Simulation summary

With r2SCAN+rVV10, we obtain for MnSbS2Br in C2/m, monoclinic (calculated at 300 K) a 50% quantile of the κL-weighted phonon frequency distribution for a 100 nm grain size of 51 cm-1 and a 90% quantile of the κL-weighted phonon frequency distribution for a 100 nm grain size of 142 cm-1.
Calculations on Ag2TiTeO6 in R3, rhombohedral with r²SCAN (remark: signs depend on the cell's orientation) yield an ionic contribution to the Pockels coefficient r22 of -3.32 pm/V, an ionic contribution to the Pockels coefficient r33 of 1.34 pm/V, an ionic contribution to the Pockels coefficient r51 of 0.92 pm/V, an ionic contribution to the Pockels coefficient r11 of 0.85 pm/V, an ionic contribution to the Pockels coefficient r41 of -0.42 pm/V and an ionic contribution to the Pockels coefficient r13 of -0.65 pm/V.